1. tetragonal YAgF4 (space group I41/amd, no. 141): r²SCAN shifted to the HSE06 gap photon energy hν at the 1 per micron onset of direct absorption 5.76 eV, computed absorption onset energy minus bandgap 1.09 eV, photon energy hν at the 10 per micron onset of direct absorption 7.34 eV, coefficient of direct absorption for 589 nm light 0.00 per μm, ideal solar cell efficiency for a 0.5 μm thick absorber with direct absorption only 0.0 %
2. tetragonal CaCo2O4 (space group I41/a, no. 88): r²SCAN+U shifted to the HSE06 gap photon energy hν at the 1 per micron onset of direct absorption 3.17 eV, computed absorption onset energy minus bandgap 0.23 eV, photon energy hν at the 10 per micron onset of direct absorption 3.39 eV, coefficient of direct absorption for 589 nm light 0.00 per μm, ideal solar cell efficiency for a 0.5 μm thick absorber with direct absorption only 3.0 %
3. hexagonal LiGd3SiS7 (space group P63, no. 173): r²SCAN shifted to the HSE06 gap photon energy hν at the 1 per micron onset of direct absorption 3.18 eV, computed absorption onset energy minus bandgap 0.26 eV, photon energy hν at the 10 per micron onset of direct absorption 3.44 eV, coefficient of direct absorption for 589 nm light 0.00 per μm, ideal solar cell efficiency for a 0.5 μm thick absorber with direct absorption only 2.8 %
4. triclinic C31H32BrN3O3 (space group P1, no. 1): r²SCAN+rVV10 shifted to the HSE06 gap photon energy hν at the 1 per micron onset of direct absorption 3.93 eV, computed absorption onset energy minus bandgap 0.01 eV, photon energy hν at the 10 per micron onset of direct absorption 3.94 eV, coefficient of direct absorption for 589 nm light 0.00 per μm, ideal solar cell efficiency for a 0.5 μm thick absorber with direct absorption only 0.1 %
5. trigonal KInGa2Br8 (space group P-3, no. 147): r²SCAN+rVV10 shifted to the HSE06 gap photon energy hν at the 1 per micron onset of direct absorption 3.64 eV, computed absorption onset energy minus bandgap 0.03 eV, photon energy hν at the 10 per micron onset of direct absorption 4.02 eV, coefficient of direct absorption for 589 nm light 0.00 per μm, ideal solar cell efficiency for a 0.5 μm thick absorber with direct absorption only 0.7 %
6. orthorhombic NaNdGa4S8 (space group Fddd, no. 70): r²SCAN shifted to the HSE06 gap (remark: 4f levels left out) photon energy hν at the 1 per micron onset of direct absorption 3.73 eV, computed absorption onset energy minus bandgap 0.61 eV, photon energy hν at the 10 per micron onset of direct absorption 4.37 eV, coefficient of direct absorption for 589 nm light 0.00 per μm, ideal solar cell efficiency for a 0.5 μm thick absorber with direct absorption only 0.5 %
7. K3TlF4 (space group Amm2): r²SCAN shifted to the HSE06 gap + SOC photon energy hν at the 1 per micron onset of direct absorption 4.29 eV, computed absorption onset energy minus bandgap 0.04 eV, photon energy hν at the 10 per micron onset of direct absorption 4.86 eV, coefficient of direct absorption for 589 nm light 0.00 per μm, ideal solar cell efficiency for a 0.5 μm thick absorber with direct absorption only 0.0 %
8. YCrF5 (space group P21/c): r²SCAN+U shifted to the HSE06 gap photon energy hν at the 1 per micron onset of direct absorption 4.78 eV, computed absorption onset energy minus bandgap 0.41 eV, photon energy hν at the 10 per micron onset of direct absorption 7.34 eV, coefficient of direct absorption for 589 nm light 0.00 per μm, ideal solar cell efficiency for a 0.5 μm thick absorber with direct absorption only 0.0 %